At the rev-vdW-DF2 level, SnMgO<sub>2</sub> (tin magnesium oxide) (#129) shows a volume of the conventional unit cell (8 atoms) of 118.9 Å³.

At the r²SCAN level, Nb<sub>2</sub>FePdSn<sub>2</sub> intermetallic (#122) shows a unit cell volume of 450.0 Å³ and a number of formula units Z of 4.